Simulation summary

FeRhSb4 (P-1)
functional: r²SCAN
electrons per atom (filled shells, Fe 3d): 6.9
band centre from the Fermi level (filled shells, Fe 3d): -2.26 eV
electrons per atom (filled shells, Rh 4d): 8.4
band centre from the Fermi level (filled shells, Rh 4d): -2.94 eV
electrons per atom (filled shells, Sb 5s): 1.7
band centre from the Fermi level (filled shells, Sb 5s): -9.48 eV

Zr5S8 (C2/m)
functional: r²SCAN
electrons per atom (filled shells, Zr 4d): 2.8
electrons per atom (filled shells, S 3p): 4.6
band centre from the Fermi level (filled shells, S 3p): -4.24 eV

BiHSe2O6 (Cc)
functional: r²SCAN+rVV10
electrons per atom (filled shells, Se 4p): 2.1
band centre from the valence band top (filled shells, Se 4p): -4.62 eV
electrons per atom (filled shells, O 2p): 4.9
band centre from the valence band top (filled shells, O 2p): -2.61 eV

Sn4InPt3Sr2 (P-4m2)
functional: r²SCAN
electrons per atom (filled shells, Sn 5s): 1.4
band centre from the Fermi level (filled shells, Sn 5s): -7.74 eV
electrons per atom (filled shells, Sn 5p): 2.9
band centre from the Fermi level (filled shells, Sn 5p): -3.19 eV

V2FrSbO8 (P-3)
functional: r²SCAN
electrons per atom (filled shells, O 2p): 4.9
band centre from the valence band top (filled shells, O 2p): -1.90 eV

HfYSr2O6 (P21/c)
functional: r²SCAN
electrons per atom (filled shells, Y 4d): 1.2
band centre from the Fermi level (filled shells, Y 4d): -2.02 eV
electrons per atom (filled shells, Hf 5d): 1.7
band centre from the Fermi level (filled shells, Hf 5d): -2.44 eV
electrons per atom (filled shells, O 2p): 5.0
band centre from the Fermi level (filled shells, O 2p): -1.41 eV

PdCu2AgCl8 (P2/m)
functional: r²SCAN+U+rVV10
electrons per atom (filled shells, Cl 3p): 5.4
band centre from the valence band top (filled shells, Cl 3p): -3.04 eV

Ga3ZnIr4Y2 (P-4m2)
functional: r²SCAN
electrons per atom (filled shells, Ga 4s): 1.2
band centre from the Fermi level (filled shells, Ga 4s): -7.36 eV
electrons per atom (filled shells, Ga 4p): 2.3
band centre from the Fermi level (filled shells, Ga 4p): -3.56 eV

Ir2CoGe4 (C2/m)
functional: r²SCAN
electrons per atom (filled shells, Ge 4p): 2.6
band centre from the Fermi level (filled shells, Ge 4p): -3.65 eV

Ca3Al2(SO4)(OH)2F8·2H2O (C2/c)
functional: r²SCAN
electrons per atom (filled shells, O 2p): 5.0
band centre from the valence band top (filled shells, O 2p): -2.72 eV
electrons per atom (filled shells, F 2p): 5.7
band centre from the valence band top (filled shells, F 2p): -3.06 eV

Ba6Fe8S15 (I4/m)
functional: r²SCAN
electrons per atom (filled shells, Ba 5p): 6.0
band centre from the valence band top (filled shells, Ba 5p): -13.33 eV
electrons per atom (filled shells, Fe 3d): 6.3
band centre from the valence band top (filled shells, Fe 3d): -3.80 eV
electrons per atom (filled shells, S 3p): 5.1
band centre from the valence band top (filled shells, S 3p): -3.34 eV

Li2Tl2PuS4 (C2/m)
functional: r²SCAN
electrons per atom (filled shells, Tl 6s): 1.9
band centre from the valence band top (filled shells, Tl 6s): -4.42 eV
electrons per atom (filled shells, Tl 6p): 0.8
electrons per atom (filled shells, Pu 6d): 2.4
electrons per atom (filled shells, Pu 5f): 5.1
band centre from the valence band top (filled shells, Pu 5f): -1.48 eV